{"formula": "HfWO4", "sg": "Pc", "xc": "DFT (PBE)", "unit cell volume [Å³]": 133.7, "number of atoms in the cell": 12, "volume per atom [Å³]": 11.14}
{"formula": "YGaCl", "sg": "P-3m1", "xc": "vdW-DF3-opt2", "unit cell volume (6 atoms) [Å³]": 143.2, "volume per atom [Å³]": 23.86}
{"formula": "MnSnO3(OH)", "sg": "Cc", "xc": "r²SCAN+rVV10", "conventional cell volume (28 atoms) [Å³]": 274.1}
{"formula": "Mg2SeI2", "sg": "P-3m1", "xc": "r²SCAN+D3(BJ)", "volume of the unit cell [Å³]": 140.7, "number of atoms in the cell": 5}
{"formula": "V3NiSb5", "sg": "P-3m1", "xc": "r²SCAN+rVV10", "unit-cell volume (Z = 2) [Å³]": 383.8, "volume per atom [Å³]": 21.32}
{"formula": "Cu6TaVS8", "sg": "P-4m2", "xc": "hybrid DFT (HSE06)", "volume of the conventional unit cell (16 atoms) [Å³]": 334.7, "volume per atom [Å³]": 20.92}
{"formula": "AsS2", "sg": "Pa-3", "xc": "vdW-DF3-opt2", "conventional cell volume (Z = 4) [Å³]": 234.9}
{"formula": "Co2AlGe2", "sg": "P-3m1", "xc": "DFT (PBEsol)", "volume of the conventional unit cell [Å³]": 66.03, "number of atoms in the cell": 5}
{"formula": "VMoNi8", "sg": "P4/m", "xc": "hybrid DFT (HSE06)", "cell volume V (Z = 1) [Å³]": 109.9, "volume per atom [Å³]": 10.99}
{"formula": "Sc4AsSe3", "sg": "Cmmm", "xc": "PET-OMat-S (machine-learned potential)", "unit cell volume (16 atoms) [Å³]": 331.1}
{"formula": "PtS2", "sg": "P-3m1", "xc": "PBE+D3(BJ)", "cell volume [Å³]": 51.65, "number of atoms in the cell": 3}
{"formula": "W", "xc": "EAM (force field)", "conventional cell volume [Å³]": 31.70, "number of atoms in the cell": 2, "volume per atom [Å³]": 15.85}
{"formula": "rock-salt RbI", "sg": "Fm-3m", "xc": "RPBE", "conventional cell volume [Å³]": 451.6, "number of formula units Z": 4}
{"formula": "NiAs-type MoN", "sg": "P63/mmc", "xc": "DFT (PBEsol)", "unit cell volume (4 atoms) [Å³]": 39.35}
{"formula": "InAs", "xc": "PET-OMAD-S (machine-learned potential)", "volume of the unit cell (8 atoms) [Å³]": 226.2}
{"formula": "BaAuGa2", "sg": "Cmcm", "xc": "HSE12s", "unit cell volume (Z = 4) [Å³]": 402.8, "volume per atom [Å³]": 25.18}